| crystal | space group | system | theory | remark | result | experiment |
|---|---|---|---|---|---|---|
| TiNb3S6 | Cmc21 | double counting: fixed, bands: pbesol, kelvin: 600 | PBEsol+DMFT at 600 K with a fixed double counting, paramagnetic | - | charge gap of the paramagnetic DMFT solution 0.0 eV; DMFT mass renormalization 1.62; γ_DMFT per f.u. 23.5 mJ/(mol K²); largest long-lived local moment of the paramagnet along a single axis from dynamical mean-field theory 0.65 Bohr magnetons; largest instantaneous local magnetic moment along one axis from DMFT 1.67 Bohr magnetons | - |
| rhombohedral Bi₆O₈F | R-3 | - | DFT (r2SCAN) | - | reflectance dip wavelength 690 nm; dip reflectivity R_dip 9 % | - |
| Y4MgRh2Cu | P4/mmm | - | DFT (r2SCAN) | - | formation energy per atom -0.48 eV/atom | - |
| triclinic Rb₈CmO₆ | P-1 | - | r2SCAN+rVV10 | - | E_hull 66 meV/atom; energy of cohesion 3.38 eV/atom; D_calc 5.18 g cm⁻³; total magnetic moment 6 μB per formula unit; formation energy with SOC -1.527 eV/atom | - |
| AgPd₆Fe₂ | - | (001)-cut slab, thickness t ≈ 8 Å (ordered-cell indices) | HSE12s | - | vacuum work function 4.34 eV | - |
| monoclinic AlScO₃ | P2₁/m | - | r2SCAN with spin–orbit coupling | - | spin-splitting energy ΔE (VB) 0.00 meV; VB spin-splitting coefficient α 0.00 eV Å; energy separation of the spin-split conduction bands 0.00 meV; k-linear conduction-band spin-splitting coefficient 0.00 eV Å | - |
| beta-VO(SO4) | Pnma | - | r2SCAN+U | - | formation energy per atom -1.93 eV/atom | VO(SO4) (phase not stated): formation enthalpy = -312.5 kcal/mol (298 K) |
| La2Pt3CuSi4 | P-4m2 | (100) surface, ending in LaPt2Si2 over LaPtCuSi2 | DFT (r2SCAN) | - | vacuum work function 4.03 eV | - |
| Rb2TbScTe4 | P2/m | Mg on Sc's site | hybrid DFT (HSE06) | further charges may be stable; 4f levels left out | (0/1-) thermodynamic transition level above the valence band edge 0.04 eV; (0/1-) thermodynamic transition level below the conduction band edge 1.68 eV | - |
| tetragonal RuCrO₄ | I4₁md | - | r2SCAN+U | - | N(E_F) 0.065 per eV per atom | - |
| MnRhSn4 | I422 | - | DFT (r2SCAN) | - | d ln μ/d ln V of the magnetic moment μ 0.87; bulk modulus B 84.9 GPa | - |
| rhombohedral ordered Cd₀.₅Hg₀.₅Se₀.₂₅Te₀.₇₅ | R3m | - | Stillinger-Weber (force field) | - | lowest zone-center optical phonon frequency (negative if imaginary) 30.03 cm⁻¹ | - |